compound	symmetry	system	theory	result
EuPRbSe4	P21/m	europium-151 Mössbauer spectra	r2SCAN+rVV10	Eu Mössbauer isomer shift with respect to EuF<sub>3</sub> -12.2 mm/s; quadrupole coupling eQV_zz at the Eu site -9.22 mm/s; europium electric field gradient (V<sub>zz</sub>) -7.33 ×10²¹ V/m²; quadrupole asymmetry parameter for europium 0.58
IrEuGe<sub>3</sub>	I4mm, tetragonal	151Eu Mössbauer spectrum	r²SCAN	Eu Mössbauer isomer shift with respect to EuF<sub>3</sub> -9.8 mm/s; quadrupole coupling eQV_zz at the Eu site 3.68 mm/s; europium electric field gradient (V<sub>zz</sub>) 2.93 ×10²¹ V/m²; quadrupole asymmetry parameter for europium 0.01
Eu6AsO12	R-3	151Eu Mössbauer spectrum	r²SCAN	Eu Mössbauer isomer shift with respect to EuF<sub>3</sub> 2.3 mm/s